DFT results

We ran DFT (r2SCAN) on K2LaC6S2 (space group P-3m1, #164) (spin-orbit: if heavy) and found that its ρ_ph(300 K) along the best-conducting direction (r2SCAN, SOC-corrected where applicable) is 7.83 μΩ-cm, its r2SCAN electrical resistivity anisotropy ratio (max/min, including any SOC correction) is 18.64, its phonon contribution to the electrical resistivity at 77 K (Ziman formula) is 1.31 μΩ-cm, its r2SCAN phonon-limited temperature coefficient of resistivity α at 300 K with any correction for spin-orbit coupling is 0.550 % per K, its Drude momentum relaxation time of electrons at 300 K in r2SCAN, with any spin-orbit coupling correction included is 44.4 fs and its plasma frequency (r2SCAN, with any SOC correction) is 3.10 eV.